ordered Cs<sub>0.5</sub>Rb<sub>0.5</sub>SrSb [#99] by r2SCAN+D4 → hole mass (harmonic mean over directions) 0.849 m_e, energy of mixing from RbSrSb and CsSrSb in the P4/nmm structure 2.474 meV/atom
Sr2OPo [P4/nmm] by r2SCAN+D3(BJ) → hole mass (harmonic mean over directions) 0.639 m_e
BaSnHf<sub>2</sub>O<sub>6</sub> [#25] by PBEsol (remark: doubtful) → hole mass (harmonic mean over directions) 2.302 m_e
ordered Mg<sub>0.25</sub>Cd<sub>0.75</sub>S<sub>0.5</sub>Se<sub>0.5</sub> [#160] by TASK → hole mass (harmonic mean over directions) 0.516 m_e
MgAg<sub>2</sub>TiSe<sub>4</sub> [#82] by r2SCAN+D3(BJ) → hole mass (harmonic mean over directions) 0.978 m_e
La<sub>2</sub>SeF<sub>2</sub>Cl<sub>2</sub> [#166] by r2SCAN+D4 → hole mass (harmonic mean over directions) 1.001 m_e
ordered Hf<sub>0.25</sub>Zr<sub>0.75</sub>O<sub>2</sub> [#10] by optB86b-vdW → hole mass (harmonic mean over directions) 1.985 m_e
Cs<sub>2</sub>PdF<sub>6</sub> [#225] by PBEsol (remark: doubtful) → hole mass (harmonic mean over directions) 5.580 m_e